With PBEsol with spin-orbit coupling, we obtain for BiAuNa$_2$ [#63] an inversion energy by PBEsol (negative if inverted) of 0.10 eV.